First-principles data

HSEsol+SOC predicts that BaIn2Ga2 [I4/mmm] (under 2 GPa pressure) has a frequency of the lowest Γ-point optical mode (negative values denote imaginary frequencies) of 27.59 cm^-1.
Experimentally, CdF2 (Fm-3m) has a = 5.388 Å (cubic). vdW-DF2 predicts that fluorite CdF2 [Fm-3m] has a unit-cell edge length a of 5.547 Å.